compound  symmetry  functional  result
GdSI  Pmmn, no. 59  r²SCAN+rVV10  electrons per atom (filled shells, Gd 5d) 1.8; electrons per atom (filled shells, Gd 4f) 7.1; band centre from the valence band top (filled shells, Gd 4f) -4.11 eV; electrons per atom (filled shells, S 3p) 4.7; band centre from the valence band top (filled shells, S 3p) -1.81 eV; electrons per atom (filled shells, I 5p) 5.3
CuCd2(PO4)2  P-1, no. 2  r²SCAN+U  electrons per atom (filled shells, O 2p) 5.1; band centre from the valence band top (filled shells, O 2p) -3.13 eV
ordered Zr0.8Ti0.2Fe  P4/mmm, no. 123  r²SCAN  electrons per atom (filled shells, Zr 4d) 3.2; band centre from the Fermi level (filled shells, Zr 4d) -2.06 eV; electrons per atom (filled shells, Ti 3d) 2.9; band centre from the Fermi level (filled shells, Ti 3d) -1.74 eV; electrons per atom (filled shells, Fe 3d) 6.8; band centre from the Fermi level (filled shells, Fe 3d) -1.90 eV
Cs8H3Br4Cl  R-3m, no. 166  r²SCAN+rVV10  electrons per atom (filled shells, Cs 5p) 6.0; band centre from the valence band top (filled shells, Cs 5p) -8.00 eV; electrons per atom (filled shells, H 1s) 1.6; band centre from the valence band top (filled shells, H 1s) -0.08 eV; electrons per atom (filled shells, Br 4p) 5.8; band centre from the valence band top (filled shells, Br 4p) -2.00 eV
Nb2MnRu3  P63/mmc  r²SCAN  electrons per atom (filled shells, Nb 4d) 4.1; band centre from the Fermi level (filled shells, Nb 4d) -2.39 eV; electrons per atom (filled shells, Mn 3d) 5.6; band centre from the Fermi level (filled shells, Mn 3d) -2.63 eV; electrons per atom (filled shells, Ru 4d) 7.2; band centre from the Fermi level (filled shells, Ru 4d) -3.10 eV
La3YbO4Se3  Amm2, no. 38  r²SCAN  electrons per atom (filled shells, Yb 4f) 13.2; band centre from the valence band top (filled shells, Yb 4f) -1.59 eV; electrons per atom (filled shells, O 2p) 4.7; band centre from the valence band top (filled shells, O 2p) -2.82 eV; electrons per atom (filled shells, Se 4p) 4.4; band centre from the valence band top (filled shells, Se 4p) -1.99 eV
Sc6BiP2Te3  C2/m, no. 12  r²SCAN  electrons per atom (filled shells, Sc 3d) 1.9; band centre from the Fermi level (filled shells, Sc 3d) -2.73 eV; electrons per atom (filled shells, Bi 6s) 1.6; band centre from the Fermi level (filled shells, Bi 6s) -11.40 eV; electrons per atom (filled shells, Bi 6p) 4.0; band centre from the Fermi level (filled shells, Bi 6p) -2.79 eV
Y3Ga3AlGe2  P-62m, no. 189  r²SCAN  electrons per atom (filled shells, Al 3p) 2.0; band centre from the Fermi level (filled shells, Al 3p) -4.33 eV; electrons per atom (filled shells, Ge 4s) 1.3; band centre from the Fermi level (filled shells, Ge 4s) -9.07 eV; electrons per atom (filled shells, Ge 4p) 2.9; band centre from the Fermi level (filled shells, Ge 4p) -3.09 eV
Y4RhInGe4  C2/m, no. 12  r²SCAN  electrons per atom (filled shells, Y 4d) 2.1; band centre from the Fermi level (filled shells, Y 4d) -2.47 eV; electrons per atom (filled shells, Rh 4d) 8.4; band centre from the Fermi level (filled shells, Rh 4d) -2.82 eV; electrons per atom (filled shells, In 5s) 1.1; band centre from the Fermi level (filled shells, In 5s) -6.17 eV
Hf8Bi  I4/mmm, no. 139  r²SCAN  electrons per atom (filled shells, Hf 5d) 3.0; band centre from the Fermi level (filled shells, Hf 5d) -1.57 eV; electrons per atom (filled shells, Bi 6s) 1.6; band centre from the Fermi level (filled shells, Bi 6s) -11.93 eV; electrons per atom (filled shells, Bi 6p) 3.6; band centre from the Fermi level (filled shells, Bi 6p) -3.73 eV
SrZrCl6  R-3, no. 148  r²SCAN+rVV10  electrons per atom (filled shells, Zr 4d) 2.3; electrons per atom (filled shells, Cl 3p) 5.5; band centre from the valence band top (filled shells, Cl 3p) -1.23 eV
Zn6Ga5  C2/m  r²SCAN  electrons per atom (filled shells, Zn 3d) 10; band centre from the Fermi level (filled shells, Zn 3d) -7.88 eV; electrons per atom (filled shells, Ga 4s) 1.4; band centre from the Fermi level (filled shells, Ga 4s) -5.91 eV; electrons per atom (filled shells, Ga 4p) 2.5; band centre from the Fermi level (filled shells, Ga 4p) -4.02 eV